The 237Np Mössbauer spectrum of monoclinic N4Na2NpTa [P2/m] was studied in r2SCAN meta-GGA, where its isomer shift (IS) at the Np site relative to NpAl2 equals -32 mm/s.
The 237Np Mössbauer spectrum of monoclinic Na2NpPuS4 [P2/m] was studied in r2SCAN meta-GGA, where its isomer shift (IS) at the Np site relative to NpAl2 equals 21 mm/s.
Within r2SCAN+rVV10, the 237Np Mössbauer spectrum of monoclinic NpPu2Rb3S6 [C2/m] is found to have an isomer shift (IS) at the Np site relative to NpAl2 of 21 mm/s.
Within r2SCAN meta-GGA, the 237Np Mössbauer spectrum of rhombohedral NpO4Pu [R-3m] is found to have an isomer shift (IS) at the Np site relative to NpAl2 of -6 mm/s.